Calculations on non-crystalline Sr16.6Al14Sc8.1Si3.8O57.4 with DFT-r2SCAN (remark: a learned potential made the glass) yield a computed gap with tail states of 3.951 eV.
With DFT-HSE06, we obtain for amorphous Si61Mg39 oxide (remark: a learned potential made the glass) a computed gap with tail states of 5.583 eV.
Calculations on non-crystalline Si23.1Y16.7O37.9N22.3 with DFT-HSE06 (remark: a learned potential made the glass) yield a computed gap with tail states of 4.389 eV.
Calculations on non-crystalline Si25.8Ta6.9Ti3.6O38.8N24.8 with DFT-HSE06 (remark: a learned potential made the glass) yield a computed gap with tail states of 3.295 eV.